NiFePaH6 in P-6m2 by r²SCAN -> volume of the conventional unit cell (9 atoms) 67.59 Å³
MgRh3In2 in P4/mmm by PET-MAD-S 1.6 (machine-learned potential) -> volume of the conventional unit cell (6 atoms) 95.28 Å³
Bi2TlTe in P4/mmm by r²SCAN+rVV10 -> volume of the conventional unit cell 131.9 Å³, number of atoms in the cell 4, volume per atom 32.98 Å³
Ni4Pt3Fe in Immm by SevenNet-0 (machine-learned potential) -> volume of the conventional unit cell 206.3 Å³, number of atoms in the cell 16
MoZrSe4 in Cm by r²SCAN+D3(BJ) -> volume of the conventional unit cell (12 atoms) 268.9 Å³
NiFeB2 in Pmn2_1 by MACE-MPA-0 (machine-learned potential) (remark: doubtful: it relaxed to a cell whose proportions differ from the given one's by over 8%) -> volume of the conventional unit cell (Z = 2) 63.30 Å³
CrPtNiO6 in P-31c by r²SCAN+U -> volume of the conventional unit cell 181.8 Å³, number of formula units Z 2
LiK in Pm-3m by PET-MAD-S 1.6 (machine-learned potential) -> volume of the conventional unit cell 91.81 Å³, number of formula units Z 1, volume per atom 45.90 Å³
ordered Sn0.5Si0.5O2 in Cmmm by GGA-PBE -> volume of the conventional unit cell 123.0 Å³, number of atoms in the cell 12, volume per atom 10.25 Å³
ordered Cd0.25Zn0.75O in Cm by GGA-PBEsol -> volume of the conventional unit cell (16 atoms) 205.9 Å³
SrCaGe in Pnma by PET-OMAD-S (machine-learned potential) -> volume of the conventional unit cell (12 atoms) 354.0 Å³
W6MoTa in P4/mmm by GGA-PBEsol -> volume of the conventional unit cell (8 atoms) 126.7 Å³
Na3MgSbSe in P4/nmm by r²SCAN+rVV10 -> volume of the conventional unit cell 323.4 Å³, number of formula units Z 2
Fe4LuP12 in Im-3 by LDA -> volume of the conventional unit cell 448.6 Å³, number of formula units Z 2
GaCuMn4 in P4/mmm by r²SCAN -> volume of the conventional unit cell 83.34 Å³, number of formula units Z 1, volume per atom 13.89 Å³
AlGa4In2P7 in R3m by GGA-PBEsol -> volume of the conventional unit cell (hexagonal axes) 907.3 Å³, number of atoms in the cell 42
zinc-blende SiGe in F-43m by GFN1-xTB (tight binding) -> volume of the conventional unit cell 185.1 Å³, number of formula units Z 4, volume per atom 23.14 Å³
AlRhRuTi in F-43m by PET-MAD-S 1.6 (machine-learned potential) -> volume of the conventional unit cell (16 atoms) 222.9 Å³
TiCu2Al in P4/mmm by r²SCAN -> volume of the conventional unit cell 54.21 Å³, number of formula units Z 1
InBi in F-43m by r²SCAN -> volume of the conventional unit cell (8 atoms) 308.7 Å³, volume per atom 38.58 Å³
GaAlP2 in P2/m by SCAN -> volume of the conventional unit cell (8 atoms) 166.3 Å³
C4F6 in R-3m by PBEsol+D3(BJ) -> volume of the conventional unit cell (hexagonal axes, Z = 3) 358.4 Å³
VNbP2 in Imm2 by GGA-PBE -> volume of the conventional unit cell (Z = 2) 117.9 Å³
Ti3Po2O10 in Pbcn by HSE -> volume of the conventional unit cell 706.2 Å³, number of atoms in the cell 60
BaIrRhP2 in I-4m2 by GGA-PBEsol -> volume of the conventional unit cell (Z = 2) 192.7 Å³
SrAl2SnO6 in Imm2 by MACE-MPA-0 (machine-learned potential) -> volume of the conventional unit cell (Z = 2) 218.0 Å³, volume per atom 10.90 Å³
CuNaF2 in P4/mmm by PET-MAD-S 1.6 (machine-learned potential) -> volume of the conventional unit cell (4 atoms) 46.50 Å³
Al3NiCoRu in P4mm by PET-OMAD-S (machine-learned potential) -> volume of the conventional unit cell (6 atoms) 72.63 Å³
zincblende ZnSe in F-43m by LDA -> volume of the conventional unit cell 172.4 Å³, number of formula units Z 4
MoMnO4 in Cmmm by r²SCAN+U -> volume of the conventional unit cell 128.3 Å³, number of atoms in the cell 12
InMgSc3 in Cmcm by r²SCAN -> volume of the conventional unit cell 461.2 Å³, number of atoms in the cell 20
GaZnSbTe in R3m by r²SCAN+rVV10 -> volume of the conventional unit cell (hexagonal axes) 340.1 Å³, number of atoms in the cell 12